DFT results

formula & theory & atomic volume [Å³/atom] \\
\hline
monoclinic AlNbO4 & DFT-PBEsol & 12 \\